| compound | space group | system | functional | remark | result | observed |
|---|---|---|---|---|---|---|
| GaFeBi2O6 | No. 146 | temperature: 300 | Boltzmann equation in PET-OMat, on a structure that the potential relaxed and DFT didn't | without scattering by spins | average κ_L at 300 K (MLIP, BTE) 3.49 W/m-K; MLIP-BTE lattice thermal conductivity κ_L in the best-conducting direction at 300 K 3.49 W/m-K; Boltzmann-transport lattice thermal conductivity κ_l along the poorest-conducting direction at 300 K from a machine-learned force field 3.48 W/m-K; max-to-min anisotropy ratio of the phonon thermal conductivity at 300 K from BTE calculations with a machine-learned force field 1.00; average isotopically pure lattice thermal conductivity at 300 K (BTE, machine-learning potential) 3.49 W/m-K; κ_L along a at 300 K (MLIP, BTE) 3.49 W/m-K | - |
| HOF | P212121 | at 4 GPa | DD-RSH-CAM | - | calculated band gap 11.50 eV | - |
| PdK2H4 | No. 139 | - | DFT (r2SCAN) | - | highest polar longitudinal optical phonon frequency 1606 cm^-1 | - |
| Tl2BaS2 | R-3m | - | r2SCAN+rVV10 | - | hole effective mass in the ab plane 0.50 m0; effective mass of holes in the c direction 0.33 m0 | - |
| AgGeF5 | No. 15 | - | DFT (r2SCAN) | - | m_e* 0.53 m0 | - |
| Zn2PtMgLa | No. 44 | - | DFT (r2SCAN) | - | real part of the dielectric function at 633 nm -8.0; ε_2 at 633 nm 13 | - |
| Tl5FrBr6 | No. 12 | - | hybrid DFT (HSE06) | - | calculated band gap 3.34 eV | - |
| Sn2AgTeSe2 | No. 36 | - | r2SCAN+rVV10 | - | plasma frequency 2.23 eV; root-mean-square Fermi velocity 3.74 ×10⁵ m/s; resistivity–mean free path product (ρλ) 40.8 ×10⁻¹⁶ Ω m²; min. plasma freq. 1.13 eV; maximum plasma frequency 3.01 eV; ρλ along the most favorable axis 23.8 ×10⁻¹⁶ Ω m² | - |
| Ca3Pt2Bi3 | Cmcm | - | r2SCAN+rVV10 | - | mean ε2 over 800–2500 nm (interband only, no Drude term) 19 | - |
| Y5AgSn3 | P63/mcm | 119Sn Mössbauer spectrum | DFT (r2SCAN) | - | Sn isomer shift δ (vs. CaSnO3 or SnO2) 1.78 mm/s | - |
| Na4PoS | I41/amd | - | r2SCAN shifted to the HSE06 gap + SOC | - | calculated energy difference ΔE (absorption onset minus band gap) 0.09 eV; direct-transition absorption onset at α = 10 × 10⁴ cm⁻¹ 3.30 eV; α_direct at λ = 589 nm 1.9 per μm; theoretical maximum power conversion efficiency of a 0.5 μm thick solar cell from direct absorption 21.9 % | - |
| ZrPbO4 | No. 109 | - | DFT (r2SCAN) | - | mean longitudinal optical phonon energy 67 meV | - |
| Ca3Ag7Ge4 | C2/m | - | DFT (r2SCAN) | - | mean atoms-in-molecules (AIM) charge on Ca 1.42 e; mean atoms-in-molecules (AIM) charge on Ag -0.32 e; mean atoms-in-molecules (AIM) charge on Ge -0.50 e | - |
| ZrMg2 | No. 12 | - | DFT (r2SCAN) | - | cell volume per atom 22.4 Å^3/atom | - |
| Dy2CoGe2 | C2/m | - | DFT (r2SCAN) | - | EFG tensor eigenvalue V_zz for Co 5.45 ×10²¹ V/m²; quadrupole asymmetry parameter for cobalt 0.96; Co quadrupolar coupling constant C_Q (absolute value) 55.3 MHz; highest-frequency Co NQR line 10.7 MHz | - |
| Y4GeO8 | No. 62 | Ce at the Y position, Wyckoff site 4c, atomic coordinates 0.02, 0.25, 0.03 | r2SCAN with HSE06 band edges | - | transition level ε(0/+) measured from the VBM 3.43 eV; transition level ε(0/+) measured down from the CBM 1.58 eV | - |
| BeHg3S4 | No. 121 | conduction electrons | HSE06 + SOC | - | thermoelectric power (TEP) at 600 K with doping of 1e+18 per cubic centimetre -338 uV/K; thermoelectric power (TEP) at 600 K with doping of 1e+19 per cubic centimetre -158 uV/K; thermoelectric power (TEP) at 600 K with doping of 1e+20 per cubic centimetre -50 uV/K | - |
| Be2CsSbCl8 | No. 148 | - | r2SCAN+rVV10 shifted to the HSE06 gap | - | long-wavelength refractive index 1.92; ion-clamped dielectric constant 3.69; n(589 nm) 1.99; zero-frequency electronic birefringence Δn(0) 0.014; Δn(589 nm) 0.018; Abbe number V_d 19 | - |
| Na4IrS4 | C2/m | - | vdW-DF-cx | not the ground state; doubtful: it includes the strain energy of another functional's geometry | E_f -0.78 eV/atom | - |
| In3AuPt2Y3 | No. 189 | - | DFT (r2SCAN) | - | EFG tensor eigenvalue V_zz for Y 4.91 ×10²¹ V/m²; quadrupole asymmetry parameter for yttrium 0.19; EFG tensor eigenvalue V_zz for In -10.6 ×10²¹ V/m²; quadrupole asymmetry parameter for indium 0.53; In quadrupolar coupling constant C_Q (absolute value) 198 MHz; highest-frequency In NQR line 32.3 MHz | - |
| Al2SiSe | No. 122 | - | hybrid DFT (HSE06) | - | calculated minimum direct band gap 1.96 eV | - |
| Fm-3m Ir(111) on Fm-3m Rb2SnCl6(111) | - | - | r2SCAN+rVV10 | - | shortest distance across the interface 2.41 Å; interface dipole (ID) 0.786 eV | - |
| La2MoO5 | I4/m | - | r2SCAN+U | - | splitting between the top valence band and the next same-spin band 0.00 eV | - |
| MnBaO2 | No. 15 | - | DFT (r2SCAN) | - | cell volume per atom 16.2 Å^3/atom | - |
| ScFeMgO4 | No. 74 | at 600 kelvin | r2SCAN+U | - | median mean free path (MFP) of heat-conducting phonons 48 nm; median v_g (heat carriers) 4.5 km/s; median phonon lifetime (heat-carrying modes) 9.5 ps | - |
| Cs3Er2YS6 | C2/m | - | r2SCAN+rVV10 | - | electron mass parallel to the a-axis 0.44 m0; electron mass parallel to the b-axis 0.44 m0; electron effective mass perpendicular to the ab plane 0.56 m0 | - |
| Bi2O2Te(101) on top of AlP(110) | - | - | r2SCAN+rVV10 with HSE06 band edges | - | hole barrier from the film into the substrate 0.69 eV | - |
| BaP2O6 | P212121 | - | DFT (r2SCAN) | signs depend on the cell's orientation | electro-optic tensor element r63 -0.13 pm/V; electro-optic tensor element r52 0.09 pm/V; electro-optic tensor element r41 0.03 pm/V | - |
| Al(IO3)3 | P63 | holes | r2SCAN + SOC | The holes are so heavy that they may hop rather than move in bands, which the calculation assumes | thermoelectric power (TEP) at 600 K with doping of 1e+18 per cubic centimetre 805 uV/K; thermoelectric power (TEP) at 600 K with doping of 1e+19 per cubic centimetre 606 uV/K; thermoelectric power (TEP) at 600 K with doping of 1e+20 per cubic centimetre 408 uV/K; thermoelectric power (TEP) at 600 K with doping of 1e+21 per cubic centimetre 207 uV/K | - |
| monoclinic BiBaO3 | No. 12 | - | DFT (r2SCAN) | - | energy above the ground-state hull 0.0 meV per atom; atomization energy per atom 4.56 eV/atom; D_calc 7.90 g/cm^3; heat of formation with spin-orbit effects included -1.897 eV/atom | BiBaO3 (orthorhombic): density = 7.88 g/cm³ |
| Sn6InZnCo12MnZr7 | No. 44 | - | DFT (r2SCAN) | the magnetic order is undecided | magnetization M 0.00 μB/atom | - |
| CuTbSb2 | No. 129 | - | DFT (r2SCAN) | - | reflection dip wavelength λ_dip 470 nm; reflectivity at the dip wavelength 46 % | - |